First-principles data

- FeCu2Al3 in Cmmm, No. 65: r2SCAN occupation n_3d per Fe atom 7.1, centre of gravity of the occupied Fe 3d states with respect to the Fermi energy -1.95 eV, occupation n_3d per Cu atom 9.7, centre of gravity of the occupied Cu 3d states with respect to the Fermi energy -4.26 eV, occupation n_3p per Al atom 2.5, centre of gravity of the occupied Al 3p states with respect to the Fermi energy -4.46 eV
- Y2ScAl2 in P4/mbm, No. 127: r2SCAN mean Bader charge on yttrium atoms 1.43 e, mean Bader charge on scandium atoms 0.96 e, mean Bader charge on aluminum atoms -1.91 e
- GaAl2B28 in P1, No. 1: r2SCAN smallest boron–boron separation d_min 1.71 angstrom, minimum aluminum–boron bond distance d_min 2.06 angstrom, minimum gallium–boron bond distance d_min 2.14 angstrom
- PdSeS in P21, interstitial H: r2SCAN+rVV10, against HSE06's band edges donor depth below E_c 0.58 eV, acceptor CTL w.r.t. VBM 0.79 eV, depth of the deepest CTL from the closest band edge 0.58 eV, formation energy of interstitial H⁺ with the Fermi level at the valence band maximum 0.68 eV